Computed values

Formula & Symmetry & Functional & Calculated min. direct gap [eV] & Volumetric mass density [g cm⁻³] & E$_{compound}$ − E$_{competing}$ phases [meV/atom] \\
\hline
Ra2Fe3O6(O2) & I-42m & hybrid DFT (HSE06) & 3.07 & 4.96 & -1 \\